Q: What does DFT-r2SCAN give for tetragonal MoMnIr₂ (P4/mmm)?
A: The field gradient's asymmetry (Mo) is 0.00, the field gradient Vzz (Mn) is 1.57 ×10²¹ V/m² and the field gradient's asymmetry (Mn) is 0.00.

Q: What does DFT-r2SCAN give for orthorhombic LaPtAg (Cmcm)?
A: The field gradient's asymmetry (La) is 0.23, the field gradient Vzz (Ag) is -3.75 ×10²¹ V/m² and the field gradient's asymmetry (Ag) is 0.06.